{"formula": "BiO2", "sg": "I41/amd", "xc": "PET-OMat-S (machine-learned potential)", "unit cell volume (12 atoms) [Å³]": 217.9}
{"formula": "AgNa2F3", "sg": "P-3m1", "xc": "PBEsol", "volume of the unit cell [Å³]": 77.95, "number of formula units Z": 1, "volume per atom [Å³]": 12.99}
{"formula": "GeN3Cl", "sg": "P21/m", "xc": "PBEsol", "cell volume (Z = 2) [Å³]": 167.6}
{"formula": "Rb2VO3", "sg": "Cmcm", "xc": "r2SCAN+rVV10", "conventional cell volume [Å³]": 400.8, "number of formula units Z": 4}